DFT results

Crystal & Symmetry & Functional & Remark & Total magnetic moment [μB per formula unit] \\
\hline
CoPtNi$_{6}$ intermetallic & P4/mmm & r²SCAN & another spin order may be lower & 6.63 \\